{"formula": "AgCl8V2", "sg": "C2/m", "xc": "r2SCAN+U+rVV10", "calculated whole band gap of the insulating spin [eV]": 3.28}
{"formula": "IrO6Rb5", "sg": "C2/m", "xc": "r2SCAN", "calculated whole band gap of the insulating spin [eV]": 1.19}
{"formula": "Mn2NiO6", "sg": "P-31m", "xc": "r2SCAN+U", "calculated whole band gap of the insulating spin [eV]": 2.76}
{"formula": "AsIn6O12", "sg": "R-3", "xc": "r2SCAN", "calculated whole band gap of the insulating spin [eV]": 2.16}
{"formula": "Na5NpSe6", "sg": "C2/m", "xc": "r2SCAN+rVV10", "calculated whole band gap of the insulating spin [eV]": 1.72}
{"formula": "CaO4RuSr", "sg": "I4mm", "xc": "r2SCAN", "calculated whole band gap of the insulating spin [eV]": 0.38}
{"formula": "CrI4K2", "sg": "I4/mmm", "xc": "r2SCAN+U+rVV10", "calculated whole band gap of the insulating spin [eV]": 3.96}
{"formula": "CaFeO4Sr", "sg": "I4mm", "xc": "r2SCAN+U", "calculated whole band gap of the insulating spin [eV]": 1.43}
{"formula": "Cr2O6V", "sg": "Pbcn", "xc": "r2SCAN+U", "calculated whole band gap of the insulating spin [eV]": 2.59}
{"formula": "RbCr4O8", "sg": "I4/m", "xc": "r2SCAN+U", "calculated whole band gap of the insulating spin [eV]": 3.81}
{"formula": "OPaPo", "sg": "P4/nmm", "xc": "r2SCAN+rVV10", "calculated whole band gap of the insulating spin [eV]": 0.77}
{"formula": "Ce2Rb2Se6Ti", "sg": "C2/m", "xc": "r2SCAN+rVV10", "calculated whole band gap of the insulating spin [eV]": 1.49}